DFT results

With r2SCAN+rVV10, we obtain for monoclinic InSbTe4 in #12 a conventional cell volume (12 atoms) of 373.3 Å³ and a volume per atom of 31.11 Å³.

With vdW-DF3-opt2, we obtain for 1T-tantalum disulfide a unit cell volume (Z = 1) of 56.94 Å³.

With DFT-LDA, we obtain for NbGeO4 in I-4m2 a cell volume (12 atoms) of 145.5 Å³ and a volume per atom of 12.13 Å³.

Calculations on Ca2Os2Ge2C in C2/m with vdW-DF3-opt2 yield a unit cell volume (Z = 2) of 251.7 Å³.

With DFT (PBEsol), we obtain for monoclinic V2Cu6S4TeSe3 in #8 a unit cell volume (32 atoms) of 652.0 Å³ and a volume per atom of 20.38 Å³.

With PET-OMat-S (machine-learned potential), we obtain for hexagonal yttrium monoxide (YO) in #194 a cell volume of 57.06 Å³, a number of formula units Z of 2 and a volume per atom of 14.27 Å³.

With PBEsol+D3(BJ), we obtain for wurtzite cadmium selenide a cell volume (4 atoms) of 108.2 Å³.

Calculations on orthorhombic In4AuLiLa2 in #38 with DFT (r2SCAN) yield a conventional cell volume (Z = 2) of 400.4 Å³.

With r2SCAN+rVV10, we obtain for monoclinic CuRbCsAs in #11 a unit cell volume of 255.0 Å³ and a number of atoms in the cell of 8.

Calculations on rhombohedral perovskite potassium niobate with vdW-DF2 yield a unit-cell volume (hexagonal axes, 15 atoms) of 208.3 Å³.

Calculations on 1T-HfSe2 in P-3m1 with r2SCAN+D3(BJ) yield a unit cell volume of 75.28 Å³ and a number of formula units Z of 1.

Calculations on KAg2PS4 in I-42m with DFT (PBEsol) yield a unit-cell volume of 350.0 Å³ and a number of formula units Z of 2.

With SevenNet-0 (machine-learned potential), we obtain for monoclinic BaO6Br2 in #15 (remark: doubtful: it relaxed to a cell whose proportions differ from the given one's by over 8%) a unit cell volume of 710.7 Å³ and a number of atoms in the cell of 36.

With PET-OMAD-S (machine-learned potential), we obtain for orthorhombic NbTaN2 in #44 a cell volume (8 atoms) of 85.21 Å³ and a volume per atom of 10.65 Å³.

Calculations on beta′-ZnCu with DFT (PBEsol) yield a volume of the conventional unit cell (Z = 1) of 24.76 Å³.

Calculations on monoclinic Sb2F5 in #4 with r2SCAN+rVV10 yield a cell volume V of 461.2 Å³, a number of atoms in the cell of 28 and a volume per atom of 16.47 Å³.

Calculations on orthorhombic Ni2Co3Rh in #38 with MACE-MPA-0 (machine-learned potential) yield a unit cell volume (Z = 2) of 139.1 Å³ and a volume per atom of 11.59 Å³.

With PET-OMAD-S (machine-learned potential), we obtain for Cd2Hg2SeTe3 in Cm a unit cell volume of 526.0 Å³ and a number of formula units Z of 2.

Calculations on Ca6N3IF2 in P-3m1 with DFT (r2SCAN) yield a cell volume (12 atoms) of 212.0 Å³.

Calculations on monoclinic Bi2Ba6SbBr3 in #12 with SevenNet-0 (machine-learned potential) yield a unit cell volume of 1017 Å³ and a number of formula units Z of 2.

Calculations on hexagonal Ga2La in #191 with PET-OMAD-S (machine-learned potential) yield a cell volume of 68.94 Å³ and a number of formula units Z of 1.

Calculations on hcp Ru in P63/mmc with MACE-MPA-0 (machine-learned potential) yield a volume of the unit cell (2 atoms) of 27.73 Å³.

With PET-OMat-S (machine-learned potential), we obtain for rhombohedral AlGaN2 in #160 a unit cell volume (hexagonal axes, 24 atoms) of 268.7 Å³.

Calculations on C36 Co2Ti in #194 with DFT (PBEsol) yield a unit cell volume (24 atoms) of 281.8 Å³.